Computed values

formula, symmetry, method, remark, result
Ba3GeO, #62, DFT (PBEsol), doubtful: the gap is so narrow that the bands may be inverted, direction-averaged hole mass mh (harmonic mean) 0.297 m0
SnPtSSe3, Pm, MACE-MPA-0+D3(BJ) (machine-learned potential), -, ΔHf -0.41 eV atom⁻¹
ZnSc2GeO6, R3, DFT (r2SCAN), -, modulus of rigidity (G) 70.8 GPa; elastic modulus 184 GPa; transverse contraction ratio 0.30; mass density 4.99 g/cm³; bulk modulus −V(∂P/∂V) 147 GPa; A^U 0.56
YMgAg4, #12, DFT (r2SCAN), -, worst-axis ρ0λ 13.9 ×10⁻¹⁶ Ω m²